Simulation summary

Task: estimate the r2SCAN meta-GGA result for La2Pt3Ga6 (P-62m).
Answer: CIELAB lightness L* 76, CIE 1976 a* coordinate 7, color parameter b* 6 and chroma (C*$_{ab}$) 9

Task: estimate the r2SCAN meta-GGA result for Zn2Ga3Al (Cmmm).
Answer: CIELAB lightness L* 95, CIE 1976 a* coordinate 0.00, color parameter b* -1 and chroma (C*$_{ab}$) 1

Q: What does r2SCAN meta-GGA give for dinickel boride (Pnma)?
A: The CIELAB lightness L* is 79, the CIE 1976 a* coordinate is 4, the color parameter b* is 6 and the chroma (C*$_{ab}$) is 7.

Task: estimate the r2SCAN meta-GGA result for LaZrGe (I4/mmm).
Answer: CIELAB lightness L* 73, CIE 1976 a* coordinate 3, color parameter b* 3 and chroma (C*$_{ab}$) 4